formula	symmetry	case	method	result
Fe2CrMgB4	Pmmm	-	r2SCAN meta-GGA	energy above the ground-state hull 36 meV/atom; E_coh per atom 5.15 eV atom⁻¹; Fermi-level density of states 0.21 per eV per atom; bare electronic specific heat coefficient γ 4.00 mJ/(mol K²); ρ 5.28 g/cm3
Zn11NiLa	C2/m	-	r2SCAN meta-GGA	energy above the ground-state hull 63 meV/atom; E_coh per atom 2.15 eV atom⁻¹; Fermi-level density of states 0.35 per eV per atom; bare electronic specific heat coefficient γ 10.7 mJ/(mol K²); ρ 7.64 g/cm3
Hf2CoN2	I4/mmm	-	r2SCAN meta-GGA	energy above the ground-state hull 0.0 meV/atom; E_coh per atom 6.96 eV atom⁻¹; Fermi-level density of states 0.18 per eV per atom; bare electronic specific heat coefficient γ 2.15 mJ/(mol K²); ρ 12.64 g/cm3; heat of formation with spin-orbit effects included -1.552 eV atom⁻¹
Sn2GeSi	I-42d	-	r2SCAN meta-GGA	heat capacity Cv at 50 K 31.6 J/(mol K); heat capacity Cv at 100 K 58.8 J/(mol K); heat capacity Cv at 200 K 84.0 J/(mol K); heat capacity Cv at 298 K 92.0 J/(mol K); heat capacity Cv at 600 K 97.6 J/(mol K); heat capacity Cv at 1000 K 99.2 J/(mol K)
Ba3O	Cmme	-	r²SCAN+rVV10	energy above the ground-state hull 37 meV/atom; E_coh per atom 3.76 eV atom⁻¹; Fermi-level density of states 0.83 per eV per atom; bare electronic specific heat coefficient γ 7.84 mJ/(mol K²); ρ 3.30 g/cm3
La2Ga4Al3	Cmce	-	r2SCAN meta-GGA	energy above the ground-state hull 88 meV/atom; E_coh per atom 3.85 eV atom⁻¹; Fermi-level density of states 0.37 per eV per atom; bare electronic specific heat coefficient γ 7.83 mJ/(mol K²); ρ 5.66 g/cm3
MnHf15O32	P1	-	a learned potential, harmonic, at constant volume, on a structure that the potential relaxed and DFT didn't	harmonic heat capacity at 298 K by a learned potential 888 J/(mol K)
TaNb2Se6	C2/m	-	r²SCAN+rVV10	energy above the ground-state hull 31 meV/atom; E_coh per atom 5.19 eV atom⁻¹; Fermi-level density of states 0.42 per eV per atom; bare electronic specific heat coefficient γ 8.91 mJ/(mol K²); ρ 6.99 g/cm3; heat of formation with spin-orbit effects included -0.955 eV atom⁻¹
C4H12Br4CuN2	C2/c	pressure: 3 GPa	PBEsol+DMFT	linear specific heat coefficient γ 34.45 mJ/(mol K²)
AgCO2	P2_1/c	-	r2SCAN meta-GGA	phonon entropy at 50 K 0.46 k_B per atom; phonon entropy at 100 K 1.13 k_B per atom; phonon entropy at 200 K 2.15 k_B per atom; phonon entropy at 298 K 2.90 k_B per atom; phonon entropy at 600 K 4.47 k_B per atom; phonon entropy at 1000 K 5.83 k_B per atom
SrLiSi2	Pnma	-	r2SCAN meta-GGA	energy above the ground-state hull 0.0 meV/atom; E_coh per atom 3.65 eV atom⁻¹; Fermi-level density of states 0.22 per eV per atom; bare electronic specific heat coefficient γ 2.08 mJ/(mol K²); ρ 2.81 g/cm3
MnZn4Te5	I-4	-	r²SCAN+rVV10	heat capacity Cv at 50 K 105 J/(mol K); heat capacity Cv at 100 K 185 J/(mol K); heat capacity Cv at 200 K 230 J/(mol K); heat capacity Cv at 298 K 240 J/(mol K); heat capacity Cv at 600 K 247 J/(mol K); heat capacity Cv at 1000 K 249 J/(mol K)